Computed values

Crystal, Symmetry, Functional, Result
CoTi₄S₈, "C2/m, no. 12", DFT (r2SCAN), net moment 1.46 μB/formula unit
Nb5Ge3, I4/mcm, revPBE, magnetic moment 0.00 μB per formula unit
kononovite (NaMg(SO₄)F), -, DFT (r2SCAN), total magnetic moment 0.00 μB/formula unit
HfTa2Sn3, Cmmm, DFT (r2SCAN), magnetic moment 0.00 μB per formula unit